DFT results

Zn2Mg4S4TeSe (Cm) was studied in DFT-PBEsol, where its volume of the conventional unit cell equals 562.4 Å³ and its number of atoms in the cell equals 24.